Simulation summary

Task: estimate the r2SCAN with HSE06 band edges result for Si_{i} in chalcopyrite CdSiAs2 (in the growth that favours it most).
Answer: defect formation energy E^f for a mid-gap Fermi level 3.40 eV

Task: estimate the r²SCAN result for SnGa4 (I4/mmm).
Answer: V/N 20.4 Å³/atom

Task: estimate the r²SCAN result for Vac_{Zr}[0] in AlZr3C2 MAX phase (site 4f at 1/3 2/3 0.13, Zr-rich).
Answer: formation energy before relaxation 6.42 eV

Q: What does r2SCAN+rVV10 shifted to the HSE06 gap give for Rb2K2BeP2 (R-3m)?
A: The n(0) is 2.13, the ion-clamped dielectric constant is 4.52, the refractive index at 589 nm is 2.40, the long-wavelength birefringence is 0.286, the refractive-index anisotropy at 589 nm is 0.476 and the E_onset (direct absorption, α = 1/μm) is 2.47 eV.

Q: What does r2SCAN+rVV10 give for Hf-Al-O glass (cation ratio Hf:Al = 83:17) (remark: a learned potential made the glass)?
A: The ρ is 8.753 g/cm³, the Young's modulus of elasticity is 169.045 GPa, the cation coordination number (mean) is 6.167, the mean bond length is 2.068 angstrom and the formation energy E_f is -3.660 eV per atom.

Task: estimate the r²SCAN result for Yb2Ag7 (Cmcm).
Answer: elastic constant C44 25.7 GPa, elastic constant C55 27.5 GPa and elastic constant C66 29.3 GPa

Task: estimate the r²SCAN result for Sc2SbP (R-3m).
Answer: DOS(EF) 0.18 per eV per atom

Task: estimate the r2SCAN+U+rVV10 result for Ca2PN3 (Cmce).
Answer: magnetic moment per atom 0.00 μB per atom

Task: estimate the HSE12s result for a sheet of Sn2SeTe (-1% biaxial strain in its plane).
Answer: theoretical energy gap 1.01 eV

Q: What does r²SCAN give for Pt6Ir2WNb3 (Pmm2)?
A: The shear modulus is 126 GPa and the Young's modulus of elasticity is 330 GPa.

Q: What does r²SCAN give for TlC3H2S (P-1)?
A: The B/G ratio is 2.32, the longitudinal sound velocity is 2.54 km s⁻¹, the transverse sound velocity is 1.33 km s⁻¹, the mean sound speed is 1.49 km s⁻¹, the T_Debye is 180 K and the amorphous limit of the lattice thermal conductivity is 0.48 W/mK.

Task: estimate the r²SCAN result for Ti3Rh2Zn (P-3m1).
Answer: ε2 at 3 eV excluding the intraband (Drude) term 16 and ε2 at 5 eV excluding the intraband (Drude) term 11